First-principles data

## monoclinic Fe4Pt3Pd2 in #12
SevenNet-l3i5 (machine-learned potential) results
remark: doubtful: it relaxed to a cell whose proportions differ from the given one's by over 8%
unit-cell volume (18 atoms): 251.6 Å³
volume per atom: 13.98 Å³

## trigonal La2TeI2 in #164
r2SCAN+rVV10 results
volume of the conventional unit cell (5 atoms): 194.2 Å³

## WNiIr2 in I4/mmm
DFT (r2SCAN) results
cell volume: 109.7 Å³
number of atoms in the cell: 8

## monoclinic PbSnSeS in #8
vdW-DF3-opt2 results
unit cell volume (8 atoms): 209.8 Å³
volume per atom: 26.22 Å³

## monoclinic Sr2CuPBi in #11
DFT-PBEsol results
conventional cell volume (10 atoms): 287.3 Å³
volume per atom: 28.73 Å³

## SiS2 in P63/mmc
DFT-PBE results
volume of the unit cell (12 atoms): 470.5 Å³

## RbScF2Br2 in P4/mmm
r2SCAN+D3(BJ) results
cell volume V: 149.6 Å³
number of formula units Z: 1
volume per atom: 24.93 Å³

## CrRh2Sn in I4/mmm
HSE03 results
cell volume V: 121.3 Å³
number of formula units Z: 2
volume per atom: 15.17 Å³

## monoclinic IrNi3GeSi3 in #6
PET-MAD-S 1.6 (machine-learned potential) results
conventional cell volume: 103.6 Å³
number of formula units Z: 1

## TaNbMoSi6 in P3112
DFT (r2SCAN) results
cell volume: 380.2 Å³
number of formula units Z: 3
volume per atom: 14.08 Å³

## paraelectric lithium metatantalate
DFT-PBE results
volume of the unit cell (hexagonal axes): 326.3 Å³
number of atoms in the cell: 30

## monoclinic Al4Se3STe2 in #8
hybrid DFT (HSE06) results
unit cell volume: 562.0 Å³
number of atoms in the cell: 20

## cubic Zr3SiO8 in #215
DFT-PBEsol results
cell volume V: 125.8 Å³
number of formula units Z: 1
volume per atom: 10.49 Å³

## SrGaAlTe4 in P4/nbm
PBEsol+D3 results
unit cell volume: 438.5 Å³
number of atoms in the cell: 14
volume per atom: 31.32 Å³

## orthorhombic Y5Ge6 in #65
DFT (r2SCAN) results
unit cell volume (22 atoms): 491.0 Å³

## orthorhombic NaNdTi2O6 in #26
DFT (r2SCAN) results
unit cell volume (20 atoms): 228.2 Å³
volume per atom: 11.41 Å³

## tetragonal Mg7V in #139
PET-OMat-S (machine-learned potential) results
remark: doubtful
cell volume: 344.9 Å³
number of formula units Z: 2

## rhombohedral Cs3NbSeTe3 in #160
AM05 results
unit cell volume (hexagonal axes, 24 atoms): 1125 Å³

## α′-CoFe
AM05 results
unit-cell volume (2 atoms): 21.77 Å³

## rhombohedral octalithium plumbate in #148
DFT-PBEsol results
cell volume V (hexagonal axes, 45 atoms): 415.1 Å³
volume per atom: 9.223 Å³

## cubic double perovskite NaBa2OsO6
DFT (r2SCAN) results
unit-cell volume (40 atoms): 567.2 Å³

## Ta2Nb6W in P-1
DFT (r2SCAN) results
cell volume (9 atoms): 159.7 Å³

## ludlamite H8Fe3P2O12
CHGNet 0.3.0 (machine-learned potential) results
unit-cell volume: 466.2 Å³
number of formula units Z: 2
volume per atom: 9.324 Å³

## tetragonal In2AsSb in #115
DFT-PBE results
conventional cell volume: 132.8 Å³
number of atoms in the cell: 4

## CuGaSTe in I212121
DFT (LDA) results
unit cell volume (16 atoms): 350.4 Å³
volume per atom: 21.90 Å³

## orthorhombic Ti3Re6Al in #38
DFT-PBEsol results
unit cell volume: 291.4 Å³
number of atoms in the cell: 20

## cubic ScCuSn in #216
DFT (r2SCAN) results
unit cell volume (Z = 4): 238.7 Å³

## monoclinic zinc tungsten oxide in #13
hybrid DFT (HSE06) results
volume of the unit cell (12 atoms): 132.6 Å³

## tetragonal CaLa2ThN4 in #139
DFT-PBEsol results
unit-cell volume: 277.3 Å³
number of atoms in the cell: 16

## tetragonal AgSn5Sb4 in #139
DFT (r2SCAN) results
unit cell volume: 559.4 Å³
number of formula units Z: 2
volume per atom: 27.97 Å³

## MnCoFe5Ni in P4/mmm
PET-OMat-S (machine-learned potential) results
cell volume: 90.73 Å³
number of atoms in the cell: 8

## tetragonal BaCa3Mg4Bi8 in #107
optPBE-vdW results
volume of the conventional unit cell (32 atoms): 1014 Å³